{"formula": "KTlCdGeTe₄", "sg": "I222, orthorhombic", "xc": "r²SCAN+rVV10", "energy above the hull (EAH) [meV/atom]": 0.0, "crystal binding energy relative to isolated atoms [eV atom⁻¹]": 2.87, "theoretical density [g/cm3]": 6.11, "SOC-corrected formation energy [eV atom⁻¹]": -0.513}
{"formula": "Sr₃Mn₂RuO₉", "sg": "P-3m1, trigonal", "xc": "r²SCAN+U", "total magnetic moment per atom [μ_B/atom]": 0.27}
{"formula": "Ag₂HgGeSeS₃(001)", "sg": "Cm, monoclinic", "xc": "DFT-r2SCAN", "remark": "may be polar", "surface energy σ [J/m^2]": 0.87}
{"formula": "olivine-type Ca₂GeO₄", "case": "N substituting for O, 4c site (0.41, 0.25, 0.26), most favorable growth conditions for this defect", "xc": "r²SCAN with HSE06 band edges", "energy of formation for net charge +1 with the electron chemical potential at the VBM [eV]": 1.75, "energy of formation for net charge 0 with the electron chemical potential at the VBM [eV]": 2.83, "energy of formation for net charge -1 with the electron chemical potential at the VBM [eV]": 5.64}
{"formula": "Sc₄SnSbTe₂", "sg": "P2/m, monoclinic", "xc": "r²SCAN+rVV10", "Im ε_inter at ħω = 0.5 eV": 5.3, "Im ε_inter at ħω = 0.75 eV": 8.6, "Im ε_inter at ħω = 1 eV": 11, "Im ε_inter at ħω = 1.25 eV": 12, "Im ε_inter at ħω = 1.5 eV": 14, "Im ε_inter at ħω = 2 eV": 12}
{"formula": "Ti₂Ni₂GaSb", "sg": "I-42d, tetragonal", "xc": "DFT-r2SCAN", "magnitude of the Ni quadrupole coupling constant [MHz]": 11.2, "highest ν_NQR(Ni) [MHz]": 6.39, "Vzz at the Ga nucleus [×10²¹ V/m²]": -1.43, "η of the EFG at Ga": 0.00, "magnitude of the Ga quadrupole coupling constant [MHz]": 5.89, "highest ν_NQR(Ga) [MHz]": 2.95}
{"formula": "Sm₃Au₃Bi₄", "sg": "I-43d, cubic", "case": "Au interstitial, growth conditions most conducive to defect formation", "xc": "r²SCAN+rVV10 with HSE06 band edges", "energy of formation for net charge +1 with the electron chemical potential at the VBM [eV]": 0.23, "energy of formation for net charge 0 with the electron chemical potential at the VBM [eV]": 0.99}
{"formula": "ScZr2Fe4Ge4", "sg": "Immm", "xc": "DFT-r2SCAN", "total magnetic moment per atom [μ_B/atom]": 0.00}
{"formula": "YCo4B", "sg": "P6/mmm", "xc": "DFT-r2SCAN", "mean force-constant self-term for Y [N/m]": 122, "mean force-constant self-term for Co [N/m]": 157, "mean force-constant self-term for B [N/m]": 167}
{"formula": "Cs₂Rb₂IrO₄", "sg": "C2/m, monoclinic", "xc": "DFT-r2SCAN", "formation energy [eV atom⁻¹]": -1.34}
{"formula": "LaPd2Al10", "sg": "Fmmm", "xc": "DFT-r2SCAN", "density of states at the Fermi level [per eV per atom]": 0.36}
{"formula": "LiScAuIn", "sg": "F-43m", "xc": "DFT-PBEsol", "remark": "without LO-TO splitting", "maximum zone-center phonon frequency (no LO-TO splitting) [cm^-1]": 347}
{"formula": "BaCu₂NbN₃", "sg": "P2₁/m, monoclinic", "case": "spin polarisation off", "xc": "DFT-r2SCAN", "formation energy [eV atom⁻¹]": -0.61}
{"formula": "CdAlSbTe", "sg": "R3m, rhombohedral", "case": "Cd monovacancy", "xc": "r²SCAN+rVV10 with HSE06 band edges", "remark": "further charges may be stable", "ZPL position for electron capture by a center of charge -1 [eV]": 0.98, "Franck–Condon relaxation energy on electron trapping by the -1 charge state [eV]": 0.43, "mean phonon energy ħω for electron capture at q = -1 [meV]": 21, "lower limit on the Huang–Rhys factor for electron capture by a center of charge -1": 21.1, "classical activation energy for non-radiative electron capture by a centre of charge -1 [eV]": 0.17, "photoluminescence peak energy for radiative recombination of a conduction-band electron with the defect in charge state -1 [eV]": 0.54}
{"formula": "C₆H₄MoN₆O₈Zn₂", "sg": "I-42m, tetragonal", "xc": "r²SCAN+rVV10", "G [GPa]": 4.3, "E [GPa]": 10.6, "Poisson's ratio ν": 0.25, "theoretical density [g/cm3]": 1.98, "incompressibility K [GPa]": 2.6, "elastic anisotropy (universal index)": 8.6}
{"formula": "ZnHg5Se2Te4", "sg": "Cm", "case": "at 2 GPa", "xc": "r²SCAN+rVV10", "mean atomic volume [Å³ per atom]": 30.4}